Calculated properties

Within r2SCAN, Ni4PdAl5 intermetallic in #123 is found to have a field gradient Vzz (Pd) of 2.78 ×10²¹ V/m², a field gradient's asymmetry (Pd) of 0.00, a quadrupole coupling size (Pd) of 44.4 MHz and a highest NQR line (Pd) of 13.3 MHz. Within r2SCAN, Pd2ZrSi in Cmcm is found to have a unscreened plasma energy of free electrons of 3.72 eV, a least unscreened plasma energy over polarisations of 3.04 eV, a lowest plasmon of 17.43 eV, a sunlight absorbed by an opaque piece of 46 %, a daylight through a 10 nm film of 21 % and a width of hyperbolic range of 0.00 eV. the beryllium cadmium tin arsenide BeCdSn2As4 in #121 was studied in r2SCAN+rVV10 and r2SCAN, where its hole Frohlich coupling equals 0.124, its hole polaron binding equals 3.3 meV, its hole polaron mass equals 0.32 m_e and its mean longitudinal polar phonon equals 27 meV. Within HSE06, the lithium barium yttrium oxide LiBaYO3 in #63 is found to have a calculated least direct gap of 4.76 eV.